Within r²SCAN, Sc3IrO (Cmcm) is found to have an energy above the hull (EAH) of 40 meV atom⁻¹, a cohesive energy of 6.19 eV per atom, a DOS at E_F of 0.68 per eV per atom, a Sommerfeld parameter γ from the bare DOS at E_F of 8.00 mJ/(mol K²), a mass density of 7.07 g/cc and a formation energy E_f calculated with spin–orbit coupling (SOC) of -1.778 eV per atom.
Zr4CoAg (P4/mmm) was studied in r²SCAN, where its energy above the hull (EAH) equals 4 meV atom⁻¹, its cohesive energy equals 5.21 eV per atom, its DOS at E_F equals 0.50 per eV per atom, its Sommerfeld parameter γ from the bare DOS at E_F equals 7.08 mJ/(mol K²) and its mass density equals 7.36 g/cc.
Within r²SCAN, the barium calcium zinc silicide BaCa2Zn2Si2 (R-3m, #166) is found to have an energy above the hull (EAH) of 104 meV atom⁻¹, a cohesive energy of 3.03 eV per atom, a DOS at E_F of 0.38 per eV per atom, a Sommerfeld parameter γ from the bare DOS at E_F of 6.23 mJ/(mol K²) and a mass density of 3.94 g/cc.
CrCo5Pt6 intermetallic (Immm, #71) was studied in r²SCAN, where its energy above the hull (EAH) equals 19 meV atom⁻¹, its cohesive energy equals 5.28 eV per atom, its DOS at E_F equals 0.68 per eV per atom, its Sommerfeld parameter γ from the bare DOS at E_F equals 19.3 mJ/(mol K²), its mass density equals 15.47 g/cc and its formation energy E_f calculated with spin–orbit coupling (SOC) equals -0.172 eV per atom.
K3Na2IrO6 (C2/m) was studied in r²SCAN, where its energy above the hull (EAH) equals 11 meV atom⁻¹, its cohesive energy equals 3.78 eV per atom, its DOS at E_F equals 0.55 per eV per atom, its Sommerfeld parameter γ from the bare DOS at E_F equals 15.5 mJ/(mol K²), its mass density equals 4.38 g/cc and its formation energy E_f calculated with spin–orbit coupling (SOC) equals -1.385 eV per atom.
Rh2AgSn (Fm-3m) was studied in r²SCAN, where its energy above the hull (EAH) equals 28 meV atom⁻¹, its cohesive energy equals 4.51 eV per atom, its DOS at E_F equals 0.40 per eV per atom, its Sommerfeld parameter γ from the bare DOS at E_F equals 3.80 mJ/(mol K²), its mass density equals 11.32 g/cc and its formation energy E_f calculated with spin–orbit coupling (SOC) equals -0.250 eV per atom.
Within r²SCAN, CaPt2Sn (P63/mmc) is found to have an energy above the hull (EAH) of 89 meV atom⁻¹, a cohesive energy of 5.00 eV per atom, a DOS at E_F of 0.53 per eV per atom, a Sommerfeld parameter γ from the bare DOS at E_F of 4.96 mJ/(mol K²), a mass density of 11.21 g/cc and a formation energy E_f calculated with spin–orbit coupling (SOC) of -0.779 eV per atom.
Mn2Rh intermetallic (Cmcm, #63) was studied in r²SCAN, where its energy above the hull (EAH) equals 0.0 meV atom⁻¹, its cohesive energy equals 4.36 eV per atom, its DOS at E_F equals 0.45 per eV per atom, its Sommerfeld parameter γ from the bare DOS at E_F equals 3.18 mJ/(mol K²) and its mass density equals 8.45 g/cc.
Within r²SCAN+U, the barium nickel neptunium oxide Ba3Ni2NpO9 (P-3m1, #164) is found to have an energy above the hull (EAH) of 74 meV atom⁻¹, a DOS at E_F of 0.27 per eV per atom, a Sommerfeld parameter γ from the bare DOS at E_F of 9.6 mJ/(mol K²), a mass density of 7.45 g/cc and a formation energy E_f calculated with spin–orbit coupling (SOC) of -2.543 eV per atom.
Within r²SCAN, Sc6Fe2Sn intermetallic (Immm, #71) is found to have an energy above the hull (EAH) of 51 meV atom⁻¹, a cohesive energy of 4.31 eV per atom, a DOS at E_F of 0.73 per eV per atom, a Sommerfeld parameter γ from the bare DOS at E_F of 15.48 mJ/(mol K²), a mass density of 4.40 g/cc and a formation energy E_f calculated with spin–orbit coupling (SOC) of -0.230 eV per atom.
the lanthanum rhodium palladium germanide La3Rh2Pd2Ge4 (Immm, #71) was studied in r²SCAN, where its energy above the hull (EAH) equals 0.0 meV atom⁻¹, its cohesive energy equals 5.23 eV per atom, its DOS at E_F equals 0.59 per eV per atom, its Sommerfeld parameter γ from the bare DOS at E_F equals 15.2 mJ/(mol K²) and its mass density equals 8.15 g/cc.
Within r²SCAN, the barium magnesium rhodium oxide Ba3MgRh2O9 (P63/mmc, #194) is found to have an energy above the hull (EAH) of 0.0 meV atom⁻¹, a cohesive energy of 5.06 eV per atom, a DOS at E_F of 0.26 per eV per atom, a Sommerfeld parameter γ from the bare DOS at E_F of 9.0 mJ/(mol K²) and a mass density of 6.42 g/cc.
Within r²SCAN, the titanium tin boride Ti3SnB (Pm-3m, #221) is found to have an energy above the hull (EAH) of 60 meV atom⁻¹, a cohesive energy of 5.23 eV per atom, a DOS at E_F of 0.64 per eV per atom, a Sommerfeld parameter γ from the bare DOS at E_F of 7.50 mJ/(mol K²), a mass density of 5.69 g/cc and a formation energy E_f calculated with spin–orbit coupling (SOC) of -0.530 eV per atom.
Co3SnTe5 (P2/m) was studied in r²SCAN, where its energy above the hull (EAH) equals 22 meV atom⁻¹, its cohesive energy equals 3.35 eV per atom, its DOS at E_F equals 0.33 per eV per atom, its Sommerfeld parameter γ from the bare DOS at E_F equals 7.02 mJ/(mol K²), its mass density equals 8.00 g/cc and its formation energy E_f calculated with spin–orbit coupling (SOC) equals -0.145 eV per atom.
Rh2IrO6 (P42/mnm) was studied in r²SCAN, where its energy above the hull (EAH) equals 0.0 meV atom⁻¹, its cohesive energy equals 4.87 eV per atom, its DOS at E_F equals 0.44 per eV per atom, its Sommerfeld parameter γ from the bare DOS at E_F equals 9.45 mJ/(mol K²), its mass density equals 8.72 g/cc and its formation energy E_f calculated with spin–orbit coupling (SOC) equals -0.995 eV per atom.
NbCo6Ga5 (Cmmm) was studied in r²SCAN, where its energy above the hull (EAH) equals 26 meV atom⁻¹, its cohesive energy equals 4.30 eV per atom, its DOS at E_F equals 0.33 per eV per atom, its Sommerfeld parameter γ from the bare DOS at E_F equals 9.2 mJ/(mol K²) and its mass density equals 9.02 g/cc.
Within r²SCAN, VNi3Pt6 intermetallic (P21/m, #11) is found to have an energy above the hull (EAH) of 33 meV atom⁻¹, a cohesive energy of 5.53 eV per atom, a DOS at E_F of 0.84 per eV per atom, a Sommerfeld parameter γ from the bare DOS at E_F of 19.8 mJ/(mol K²), a mass density of 16.75 g/cc and a formation energy E_f calculated with spin–orbit coupling (SOC) of -0.248 eV per atom.
Within r²SCAN, Ca2PtAl3 intermetallic (P63/mmc, #194) is found to have an energy above the hull (EAH) of 0.0 meV atom⁻¹, a cohesive energy of 4.18 eV per atom, a DOS at E_F of 0.39 per eV per atom, a Sommerfeld parameter γ from the bare DOS at E_F of 5.58 mJ/(mol K²), a mass density of 5.00 g/cc and a formation energy E_f calculated with spin–orbit coupling (SOC) of -0.742 eV per atom.
YPdIn intermetallic (P-62m, #189) was studied in r²SCAN, where its energy above the hull (EAH) equals 0.0 meV atom⁻¹, its cohesive energy equals 4.44 eV per atom, its DOS at E_F equals 0.76 per eV per atom, its Sommerfeld parameter γ from the bare DOS at E_F equals 5.37 mJ/(mol K²) and its mass density equals 7.89 g/cc.
HoOsB2 (Pnma) was studied in r²SCAN (remark: 4f levels left out), where its energy above the hull (EAH) equals 0.0 meV atom⁻¹, its DOS at E_F equals 0.36 per eV per atom, its Sommerfeld parameter γ from the bare DOS at E_F equals 3.36 mJ/(mol K²), its mass density equals 12.75 g/cc and its formation energy E_f calculated with spin–orbit coupling (SOC) equals -0.668 eV per atom.
Within r²SCAN, the strontium nickel germanide SrNi5Ge2 (Immm, #71) is found to have an energy above the hull (EAH) of 98 meV atom⁻¹, a cohesive energy of 4.35 eV per atom, a DOS at E_F of 0.59 per eV per atom, a Sommerfeld parameter γ from the bare DOS at E_F of 11.20 mJ/(mol K²) and a mass density of 7.50 g/cc.
PdSbAs2 (C2/m, #12) was studied in r²SCAN, where its energy above the hull (EAH) equals 92 meV atom⁻¹, its cohesive energy equals 3.26 eV per atom, its DOS at E_F equals 0.34 per eV per atom, its Sommerfeld parameter γ from the bare DOS at E_F equals 3.16 mJ/(mol K²), its mass density equals 7.51 g/cc and its formation energy E_f calculated with spin–orbit coupling (SOC) equals -0.164 eV per atom.
Within r²SCAN, NbTi3C2P2 (P3m1, #156) is found to have an energy above the hull (EAH) of 8 meV atom⁻¹, a cohesive energy of 6.40 eV per atom, a DOS at E_F of 0.40 per eV per atom, a Sommerfeld parameter γ from the bare DOS at E_F of 7.44 mJ/(mol K²) and a mass density of 5.21 g/cc.
the titanium manganese nitride Ti4MnN2 (Cmcm, #63) was studied in r²SCAN, where its energy above the hull (EAH) equals 82 meV atom⁻¹, its cohesive energy equals 5.67 eV per atom, its DOS at E_F equals 0.35 per eV per atom, its Sommerfeld parameter γ from the bare DOS at E_F equals 5.74 mJ/(mol K²) and its mass density equals 5.43 g/cc.
Cr5Os (P4/mmm) was studied in r²SCAN, where its energy above the hull (EAH) equals 89 meV atom⁻¹, its cohesive energy equals 4.17 eV per atom, its DOS at E_F equals 0.50 per eV per atom, its Sommerfeld parameter γ from the bare DOS at E_F equals 7.14 mJ/(mol K²), its mass density equals 9.68 g/cc and its formation energy E_f calculated with spin–orbit coupling (SOC) equals 0.087 eV per atom.
Within r²SCAN+rVV10, Ba3CaPt2 intermetallic (C2/m, #12) is found to have an energy above the hull (EAH) of 49 meV atom⁻¹, a cohesive energy of 4.17 eV per atom, a DOS at E_F of 0.43 per eV per atom, a Sommerfeld parameter γ from the bare DOS at E_F of 6.06 mJ/(mol K²), a mass density of 5.70 g/cc and a formation energy E_f calculated with spin–orbit coupling (SOC) of -0.596 eV per atom.
Within r²SCAN, the scandium uranium zirconium nitride ScUZr2N4 (P2/m, #10) is found to have an energy above the hull (EAH) of 40 meV atom⁻¹, a cohesive energy of 6.91 eV per atom, a DOS at E_F of 0.28 per eV per atom, a Sommerfeld parameter γ from the bare DOS at E_F of 5.36 mJ/(mol K²), a mass density of 8.63 g/cc and a formation energy E_f calculated with spin–orbit coupling (SOC) of -1.920 eV per atom.
Mg2ZnGa intermetallic (P21/m, #11) was studied in r²SCAN, where its energy above the hull (EAH) equals 28 meV atom⁻¹, its cohesive energy equals 2.07 eV per atom, its DOS at E_F equals 0.27 per eV per atom, its Sommerfeld parameter γ from the bare DOS at E_F equals 2.52 mJ/(mol K²) and its mass density equals 4.14 g/cc.
La2Au4Ga3Sb (P-4m2) was studied in r²SCAN, where its energy above the hull (EAH) equals 59 meV atom⁻¹, its cohesive energy equals 3.98 eV per atom, its DOS at E_F equals 0.43 per eV per atom, its Sommerfeld parameter γ from the bare DOS at E_F equals 10.1 mJ/(mol K²), its mass density equals 10.58 g/cc and its formation energy E_f calculated with spin–orbit coupling (SOC) equals -0.735 eV per atom.
Within r²SCAN, PaPt2Al (P63/mmc) is found to have an energy above the hull (EAH) of 0.0 meV atom⁻¹, a cohesive energy of 6.45 eV per atom, a DOS at E_F of 0.67 per eV per atom, a Sommerfeld parameter γ from the bare DOS at E_F of 6.32 mJ/(mol K²), a mass density of 14.23 g/cc and a formation energy E_f calculated with spin–orbit coupling (SOC) of -1.139 eV per atom.
Within r²SCAN, V2NiGa intermetallic (Immm, #71) is found to have an energy above the hull (EAH) of 1 meV atom⁻¹, a cohesive energy of 4.51 eV per atom, a DOS at E_F of 0.67 per eV per atom, a Sommerfeld parameter γ from the bare DOS at E_F of 6.32 mJ/(mol K²) and a mass density of 7.46 g/cc.
Hf2AuC (Cmcm) was studied in r²SCAN, where its energy above the hull (EAH) equals 5 meV atom⁻¹, its cohesive energy equals 6.78 eV per atom, its DOS at E_F equals 0.50 per eV per atom, its Sommerfeld parameter γ from the bare DOS at E_F equals 4.68 mJ/(mol K²), its mass density equals 14.65 g/cc and its formation energy E_f calculated with spin–orbit coupling (SOC) equals -0.857 eV per atom.